We ran r2SCAN+rVV10 on amorphous Si71Al29 oxide (remark: a learned potential made the glass) and found that its 300 K min. thermal conductivity (Cahill-Pohl) is 1.1 W/m-K, its Cahill-Pohl minimum thermal conductivity at high temperature is 1.3 W/m-K, its longitudinal acoustic velocity is 5.97 km s⁻¹ and its shear sound velocity is 3.58 km s⁻¹.